{"compound": "Sr2Nb2O7", "space_group": "Cmc21", "system": "neutral Nb vacancy, site 4a at 0 0.34 0.47, Nb-rich", "method": "r2SCAN", "formation enthalpy [eV]": 13.57}
{"compound": "Ru3PtNi3Ge4", "space_group": "#156", "system": "neutral Ru antisite on the Ge site (8-fold site), 33-atom supercell, elemental reference states", "method": "PBEsol", "formation enthalpy [eV]": 1.97}